Computed values

formula, symmetry, theory, unit-cell volume (Z = 4) [Å³]
Tm3Os, Pnma, r2SCAN, 399.7